MoC [I41md], temperature: 300 by Boltzmann equation in r2SCAN (remark: without scattering by electrons; metallic, and in good metals electrons carry most of the heat; the lattice part leaves out scattering by electrons, so may be too high) → mean phonon thermal conductivity at 300 K calculated with the r2SCAN functional 126.0 W/m·K, smallest eigenvalue of the κ_L tensor at 300 K (r2SCAN-BTE) 101.72 W/m·K, lattice thermal conductivity anisotropy ratio κ_max/κ_min at 300 K (BTE, r2SCAN) 1.36